DFT results

| Compound | Space group | Theory | Result |
|---|---|---|---|
| BaO12Pu3Rb4 | Im-3m | DFT-r2SCAN | electron density of states mass 11 m_e; effective density of conduction states at 300 K 8.7e+20 per cm³; distance to the next conduction band of its spin 0.00 eV; distance to the conduction bottom of the other spin 1.12 eV; hole mass 1.4 m_e; hole density of states mass 1.3 m_e |
| CsNa5Se3 | Cmcm | r²SCAN+rVV10 | electron density of states mass 0.25 m_e; effective density of conduction states at 300 K 3.2e+18 per cm³; distance to the next conduction band 1.26 eV; hole mass 2.3 m_e; hole density of states mass 7.2 m_e; effective density of valence states at 300 K 4.8e+20 per cm³ |
| AgNaNpS3 | P21/m | DFT-r2SCAN | electron density of states mass 13 m_e; effective density of conduction states at 300 K 1.2e+21 per cm³; distance to the next conduction band of its spin 0.00 eV; hole mass 3.0 m_e; hole density of states mass 6.6 m_e; effective density of valence states at 300 K 4.3e+20 per cm³ |
| Bi2Na3NdS6 | C2/m | DFT-r2SCAN | electron density of states mass 1.6 m_e; effective density of conduction states at 300 K 5.2e+19 per cm³; distance to the next conduction band 0.66 eV; hole mass 0.78 m_e; hole density of states mass 1.5 m_e; effective density of valence states at 300 K 4.6e+19 per cm³ |